Computed values

Within r²SCAN, CCuNb₂S₂ (space group P3m1, no. 156) is found to have a unit cell volume of 88.11 Å³ and a number of formula units Z of 1. Within r2SCAN+D3(BJ), NbO₄Ru (space group P4̄2₁m, no. 113) is found to have a unit cell volume of 132.0 Å³ and a number of atoms in the cell of 12.